vanadium antimonide [P6/mmm] by PBEsol → cell volume 113.5 Å³, number of formula units Z 3
CrTaSiC$_{3}$ [P3m1] by HISS → cell volume 71.89 Å³, number of atoms in the cell 6, volume per atom 11.98 Å³
Mo$_{2}$Er$_{2}$Si$_{2}$C [C2/m] by r2SCAN → cell volume (14 atoms) 240.2 Å³
inverse perovskite AlSc$_{3}$C by r2SCAN → cell volume (5 atoms) 91.71 Å³
Ga2S3 [C2] by PBEsol → cell volume 416.6 Å³, number of atoms in the cell 20
Ni$_{2}$Ta$_{5}$Ti [P$\bar{4}$m2] by PBEsol → cell volume (8 atoms) 125.6 Å³
ZrLiCsF$_{6}$ [P312] by B3PW91 → cell volume (Z = 1) 175.3 Å³, volume per atom 19.48 Å³
C18H16N2O4 [P-1] by rVV10 → cell volume 372.6 Å³, number of formula units Z 1
bismuth selenite [P2$_{1}$/c] by r2SCAN+rVV10 → cell volume (Z = 4) 840.0 Å³
YPtSn [Pnma] by r2SCAN → cell volume 262.1 Å³, number of atoms in the cell 12
MnNiCa$_{3}$O$_{6}$ [R$\bar{3}$c] by MACE-MPA-0 (machine-learned potential) (remark: not the ground state) → cell volume (hexagonal axes, Z = 6) 783.1 Å³, volume per atom 11.87 Å³
Hg4SSe2Te [P-4m2] by GAM → cell volume 265.4 Å³, number of atoms in the cell 8, volume per atom 33.18 Å³
titanium diantimonide [I4/mcm] by r2SCAN → cell volume 260.2 Å³, number of formula units Z 4
Ag4TeO5 [I4] by r2SCAN → cell volume (Z = 2) 274.6 Å³
AlNa$_{6}$F$_{12}$ [R$\bar{3}$] by r2SCAN → cell volume (hexagonal axes, 57 atoms) 723.3 Å³
GaOsCa$_{2}$O$_{6}$ [Fm$\bar{3}$m] by PBEsol (remark: not the ground state) → cell volume (40 atoms) 457.2 Å³, volume per atom 11.43 Å³